Computed values

- LuCuS2 in P3m1: r²SCAN occupation n_5d per Lu atom 2.0, occupation n_4f per Lu atom 14, Lu 4f-band center vs. VBM (occupied states) -4.81 eV, occupation n_3d per Cu atom 9.7, Cu 3d-band center vs. VBM (occupied states) -2.05 eV, occupation n_3p per S atom 4.8
- Ir<sub>3</sub>PdGa<sub>4</sub> in P4/mmm, No. 123: r²SCAN occupation n_5d per Ir atom 8.1, iridium 5d band centre (filled states only, Fermi level at zero) -3.53 eV, occupation n_4d per Pd atom 9.3, palladium 4d band centre (filled states only, Fermi level at zero) -4.12 eV, occupation n_4s per Ga atom 1.0, gallium 4s band centre (filled states only, Fermi level at zero) -8.49 eV
- Hf4NiCuAs2 in Pm: r²SCAN occupation n_5d per Hf atom 3.2, hafnium 5d band centre (filled states only, Fermi level at zero) -2.35 eV, occupation n_3d per Ni atom 8.7, nickel 3d band centre (filled states only, Fermi level at zero) -2.43 eV, occupation n_3d per Cu atom 9.6, copper 3d band centre (filled states only, Fermi level at zero) -3.89 eV
- La<sub>3</sub>RuPt<sub>2</sub>Sn<sub>3</sub> in P-62m, No. 189: r²SCAN occupation n_5d per Pt atom 9.0, platinum 5d band centre (filled states only, Fermi level at zero) -3.32 eV, occupation n_5s per Sn atom 1.3, tin 5s band centre (filled states only, Fermi level at zero) -7.40 eV, occupation n_5p per Sn atom 2.7, tin 5p band centre (filled states only, Fermi level at zero) -2.58 eV
- C<sub>16</sub>H<sub>10</sub>Cl<sub>4</sub>O<sub>6</sub>Zn in P-1, No. 2: r2SCAN+rVV10 occupation n_3d per Zn atom 9.9, Zn 3d-band center vs. VBM (occupied states) -5.85 eV, occupation n_1s per H atom 0.7, H 1s-band center vs. VBM (occupied states) -6.23 eV, occupation n_2p per C atom 2.5, C 2p-band center vs. VBM (occupied states) -5.65 eV
- C6H4N6O8Pb3 in C2/c: r2SCAN+rVV10 occupation n_2p per O atom 4.8, O 2p-band center vs. VBM (occupied states) -3.30 eV, occupation n_2p per N atom 3.9, N 2p-band center vs. VBM (occupied states) -4.84 eV, occupation n_1s per H atom 0.4, H 1s-band center vs. VBM (occupied states) -7.31 eV
- Ba2Pd4GeAs3 in P-4m2: r²SCAN occupation n_4p per Ge atom 2.8, germanium 4p band centre (filled states only, Fermi level at zero) -2.90 eV, occupation n_4s per As atom 1.7, arsenic 4s band centre (filled states only, Fermi level at zero) -11.08 eV, occupation n_4p per As atom 3.9, arsenic 4p band centre (filled states only, Fermi level at zero) -3.24 eV
- Pb4Zr3TiO12 in I4mm: r²SCAN occupation n_6s per Pb atom 1.8, Pb 6s-band center vs. VBM (occupied states) -5.70 eV, occupation n_6p per Pb atom 0.9, Pb 6p-band center vs. VBM (occupied states) -3.07 eV, occupation n_4d per Zr atom 1.8, Zr 4d-band center vs. VBM (occupied states) -3.38 eV
- YZrFe8B2 in P6/mmm: r²SCAN occupation n_4d per Y atom 2.3, yttrium 4d band centre (filled states only, Fermi level at zero) -2.45 eV, occupation n_4d per Zr atom 3.0, zirconium 4d band centre (filled states only, Fermi level at zero) -2.66 eV, occupation n_3d per Fe atom 6.7, iron 3d band centre (filled states only, Fermi level at zero) -2.62 eV
- Ca<sub>2</sub>Pd<sub>3</sub>GaSi<sub>4</sub> in P-4m2, No. 115: r²SCAN occupation n_3p per Si atom 3.1, silicon 3p band centre (filled states only, Fermi level at zero) -3.40 eV
- Ti<sub>2</sub>NbAlC in P4/mmm, No. 123: r²SCAN occupation n_2p per C atom 3.3, carbon 2p band centre (filled states only, Fermi level at zero) -4.08 eV
- Zr<sub>2</sub>Mn<sub>17</sub> in Cm, No. 8: r²SCAN occupation n_4d per Zr atom 3.2, zirconium 4d band centre (filled states only, Fermi level at zero) -1.80 eV, occupation n_3d per Mn atom 5.6, manganese 3d band centre (filled states only, Fermi level at zero) -3.28 eV
- Sr5V3O12Cl in P63/m: r²SCAN occupation n_3d per V atom 3.0, V 3d-band center vs. VBM (occupied states) -2.65 eV, occupation n_2p per O atom 5.0, O 2p-band center vs. VBM (occupied states) -1.55 eV, occupation n_3p per Cl atom 5.8, Cl 3p-band center vs. VBM (occupied states) -1.59 eV
- Y<sub>5</sub>Rh<sub>2</sub>Ir in Pbam, No. 55: r²SCAN occupation n_4d per Y atom 1.9, yttrium 4d band centre (filled states only, Fermi level at zero) -2.17 eV, occupation n_4d per Rh atom 8.5, rhodium 4d band centre (filled states only, Fermi level at zero) -2.27 eV, occupation n_5d per Ir atom 8.1, iridium 5d band centre (filled states only, Fermi level at zero) -2.91 eV
- YMgPd2Ga2 in P-3m1: r²SCAN occupation n_4d per Y atom 1.9, yttrium 4d band centre (filled states only, Fermi level at zero) -2.35 eV, occupation n_4d per Pd atom 9.3, palladium 4d band centre (filled states only, Fermi level at zero) -3.51 eV, occupation n_4s per Ga atom 1.3, gallium 4s band centre (filled states only, Fermi level at zero) -6.69 eV
- TaW<sub>4</sub>Ge<sub>2</sub>Si<sub>8</sub> in I4/mmm, No. 139: r²SCAN occupation n_5d per Ta atom 4.4, tantalum 5d band centre (filled states only, Fermi level at zero) -2.80 eV, occupation n_5d per W atom 5.4, tungsten 5d band centre (filled states only, Fermi level at zero) -3.26 eV, occupation n_4s per Ge atom 1.3, germanium 4s band centre (filled states only, Fermi level at zero) -9.10 eV
- HfZrGeC in P-6m2, No. 187: r²SCAN occupation n_5d per Hf atom 2.9, occupation n_4d per Zr atom 3.0, zirconium 4d band centre (filled states only, Fermi level at zero) -2.84 eV, occupation n_4s per Ge atom 1.4, germanium 4s band centre (filled states only, Fermi level at zero) -8.72 eV, occupation n_4p per Ge atom 2.8
- Sc<sub>2</sub>Rh<sub>5</sub>InB<sub>2</sub> in P4/mbm, No. 127: r²SCAN occupation n_3d per Sc atom 1.7, scandium 3d band centre (filled states only, Fermi level at zero) -2.65 eV, occupation n_4d per Rh atom 8.3, rhodium 4d band centre (filled states only, Fermi level at zero) -3.02 eV, occupation n_5s per In atom 1.0, indium 5s band centre (filled states only, Fermi level at zero) -6.71 eV
- Ba<sub>6</sub>Co<sub>25</sub>S<sub>27</sub> in P-1, No. 2: r²SCAN occupation n_5p per Ba atom 6.0, Ba 5p-band center vs. VBM (occupied states) -13.62 eV, occupation n_3d per Co atom 7.7, Co 3d-band center vs. VBM (occupied states) -2.49 eV, occupation n_3p per S atom 4.9, S 3p-band center vs. VBM (occupied states) -4.56 eV
- Ni15Zn4Sn in P4/mmm: r²SCAN occupation n_3d per Ni atom 8.9, nickel 3d band centre (filled states only, Fermi level at zero) -1.87 eV, occupation n_3d per Zn atom 10, zinc 3d band centre (filled states only, Fermi level at zero) -7.24 eV, occupation n_5s per Sn atom 1.5, tin 5s band centre (filled states only, Fermi level at zero) -8.67 eV
- NaAgZn<sub>2</sub>F<sub>6</sub> in C2/c, No. 15: r²SCAN occupation n_4d per Ag atom 10, Ag 4d-band center vs. VBM (occupied states) -0.45 eV, occupation n_3d per Zn atom 9.9, Zn 3d-band center vs. VBM (occupied states) -4.15 eV, occupation n_2p per F atom 5.8, F 2p-band center vs. VBM (occupied states) -3.53 eV
- RhRuLaP2 in I-4m2, no. 119: r²SCAN occupation n_4d per Rh atom 8.2, rhodium 4d band centre (filled states only, Fermi level at zero) -3.82 eV, occupation n_3p per P atom 3.4, phosphorus 3p band centre (filled states only, Fermi level at zero) -4.77 eV
- YbPtZn in Pnma, No. 62: r²SCAN occupation n_5d per Yb atom 2.1, ytterbium 5d band centre (filled states only, Fermi level at zero) -3.36 eV, occupation n_4f per Yb atom 13.7, ytterbium 4f band centre (filled states only, Fermi level at zero) -0.33 eV, occupation n_5d per Pt atom 9.2, platinum 5d band centre (filled states only, Fermi level at zero) -3.42 eV
- Rb<sub>2</sub>CeNdSe<sub>4</sub> in P2/m, No. 10: r2SCAN+rVV10 occupation n_4p per Rb atom 6.0, Rb 4p-band center vs. VBM (occupied states) -11.64 eV, occupation n_5d per Ce atom 1.7, occupation n_4f per Ce atom 1.2, Ce 4f-band center vs. VBM (occupied states) -0.20 eV, occupation n_5d per Nd atom 1.8